DFT results

compound  symmetry  theory  cell volume [Å³]  number of atoms in the cell
Ag3CuAl8  C222  DFT (r2SCAN)  399.3  24